Calculated properties

compound, symmetry, theory, result, lab value
CsIr(PO4)2, C2/m, r²SCAN, convex hull distance ΔE_hull 11 meV atom⁻¹; atomization energy per atom 5.01 eV per atom; ρ 4.64 g/cm3; formation energy E_f calculated with spin–orbit coupling (SOC) -1.910 eV per atom, -
Na2CoSi4O10, P-1, r2SCAN+U, convex hull distance ΔE_hull 0.0 meV atom⁻¹; ρ 2.89 g/cm3, -
LaCuS2, P21/c, r²SCAN, convex hull distance ΔE_hull 12 meV atom⁻¹; atomization energy per atom 5.13 eV per atom; ρ 5.33 g/cm3, "density 5.3 g/cm³ (monoclinic, single crystal, X-ray density)"
C14H20O2, P21/c, r2SCAN+rVV10, convex hull distance ΔE_hull 141 meV atom⁻¹; atomization energy per atom 4.63 eV per atom; ρ 1.16 g/cm3, -
CsTlMn2Br6, C2/c, r2SCAN+U+rVV10, convex hull distance ΔE_hull 96 meV atom⁻¹; ρ 4.37 g/cm3; formation energy E_f calculated with spin–orbit coupling (SOC) -1.285 eV per atom, -
Cd2CP2O6Cl2·5H2O, P-1, r2SCAN+rVV10, convex hull distance ΔE_hull 144 meV atom⁻¹; atomization energy per atom 3.99 eV per atom; ρ 3.03 g/cm3, -
CoFe(PO4)2, P21/m, r2SCAN+U, convex hull distance ΔE_hull 31 meV atom⁻¹; ρ 3.72 g/cm3, -
Tl3OF, P21/m, r2SCAN+rVV10, convex hull distance ΔE_hull 103 meV atom⁻¹; atomization energy per atom 3.22 eV per atom; ρ 8.86 g/cm3; formation energy E_f calculated with spin–orbit coupling (SOC) -0.985 eV per atom, -
NaCa2PuBr8, P2/m, r2SCAN+rVV10, convex hull distance ΔE_hull 32 meV atom⁻¹; atomization energy per atom 3.82 eV per atom; ρ 4.22 g/cm3; formation energy E_f calculated with spin–orbit coupling (SOC) -2.051 eV per atom, -
Cd5SeS4, R3m, r2SCAN+rVV10, convex hull distance ΔE_hull 7 meV atom⁻¹; atomization energy per atom 2.93 eV per atom; ρ 4.98 g/cm3, -
Fr2MnTiS4, Fddd, r2SCAN+rVV10, convex hull distance ΔE_hull 1 meV atom⁻¹; ρ 4.40 g/cm3; formation energy E_f calculated with spin–orbit coupling (SOC) -1.486 eV per atom, -
C13H14O6, P-1, r2SCAN+rVV10, convex hull distance ΔE_hull 177 meV atom⁻¹; atomization energy per atom 4.97 eV per atom; ρ 1.48 g/cm3, -
BaAg2GeSe2S2, C2, r2SCAN+rVV10, convex hull distance ΔE_hull 7 meV atom⁻¹; atomization energy per atom 3.90 eV per atom; ρ 5.44 g/cm3, -
SrPd(IO3)4, P1, r²SCAN, convex hull distance ΔE_hull 0.0 meV atom⁻¹; atomization energy per atom 3.22 eV per atom; ρ 5.10 g/cm3; formation energy E_f calculated with spin–orbit coupling (SOC) -0.709 eV per atom, -
Cs2NpB2O7, C2/c, r2SCAN+U, convex hull distance ΔE_hull 0.0 meV atom⁻¹; ρ 5.08 g/cm3, -
Rb2WO2F4, C2/m, r²SCAN, convex hull distance ΔE_hull 134 meV atom⁻¹; atomization energy per atom 4.83 eV per atom; ρ 5.11 g/cm3; formation energy E_f calculated with spin–orbit coupling (SOC) -2.751 eV per atom, -
TaIrGe, F-43m, r²SCAN, convex hull distance ΔE_hull 0.0 meV atom⁻¹; atomization energy per atom 7.02 eV per atom; ρ 13.82 g/cm3; formation energy E_f calculated with spin–orbit coupling (SOC) -0.707 eV per atom, -
Cd2RuF8, C2/m, r²SCAN, convex hull distance ΔE_hull 46 meV atom⁻¹; atomization energy per atom 3.62 eV per atom; ρ 5.15 g/cm3, -
C10H8Cl2Fe, C2/c, r2SCAN+rVV10, convex hull distance ΔE_hull 284 meV atom⁻¹; atomization energy per atom 4.92 eV per atom; ρ 1.94 g/cm3, -
Ca2Pd(PO4)2, C2/m, r²SCAN, convex hull distance ΔE_hull 37 meV atom⁻¹; atomization energy per atom 5.50 eV per atom; ρ 3.66 g/cm3, -
Ba4PbO5, I4, r²SCAN, convex hull distance ΔE_hull 33 meV atom⁻¹; atomization energy per atom 4.98 eV per atom; ρ 6.73 g/cm3; formation energy E_f calculated with spin–orbit coupling (SOC) -2.440 eV per atom, -
CsLiCl2, C2/c, r2SCAN+rVV10, convex hull distance ΔE_hull 2 meV atom⁻¹; atomization energy per atom 3.49 eV per atom; ρ 3.03 g/cm3, -
BaTiF5, C2/c, r2SCAN+U, convex hull distance ΔE_hull 37 meV atom⁻¹; ρ 3.58 g/cm3, -
CsK2AcI6, R3, r2SCAN+rVV10, convex hull distance ΔE_hull 70 meV atom⁻¹; atomization energy per atom 3.24 eV per atom; ρ 3.84 g/cm3; formation energy E_f calculated with spin–orbit coupling (SOC) -1.702 eV per atom, -
Ba6RhP2Br3, C2/m, r2SCAN+rVV10, convex hull distance ΔE_hull 0.0 meV atom⁻¹; atomization energy per atom 4.17 eV per atom; ρ 4.74 g/cm3, -
CeCuBr6, C2/m, r2SCAN+rVV10, convex hull distance ΔE_hull 65 meV atom⁻¹; atomization energy per atom 3.36 eV per atom; ρ 4.51 g/cm3, -
Ba2SrY2Cu2PtO10, C2/m, r²SCAN, convex hull distance ΔE_hull 0.0 meV atom⁻¹; atomization energy per atom 5.54 eV per atom; ρ 6.73 g/cm3; formation energy E_f calculated with spin–orbit coupling (SOC) -2.434 eV per atom, -
K2Ge3Cl8, C2/m, r2SCAN+rVV10, convex hull distance ΔE_hull 81 meV atom⁻¹; atomization energy per atom 3.22 eV per atom; ρ 2.58 g/cm3, -
GdCrON, Pca21, r²SCAN, convex hull distance ΔE_hull 364 meV atom⁻¹; atomization energy per atom 5.56 eV per atom; ρ 7.40 g/cm3, -
Ca3La2PuN6, C2/m, r²SCAN, convex hull distance ΔE_hull 40 meV atom⁻¹; atomization energy per atom 5.16 eV per atom; ρ 6.23 g/cm3; formation energy E_f calculated with spin–orbit coupling (SOC) -1.351 eV per atom, -
YAlH6, R-3m, r²SCAN, convex hull distance ΔE_hull 36 meV atom⁻¹; atomization energy per atom 3.07 eV per atom; ρ 3.00 g/cm3, -
Cu2CdSiTeS3, Cm, r²SCAN, convex hull distance ΔE_hull 58 meV atom⁻¹; atomization energy per atom 3.58 eV per atom; ρ 4.83 g/cm3; formation energy E_f calculated with spin–orbit coupling (SOC) -0.498 eV per atom, -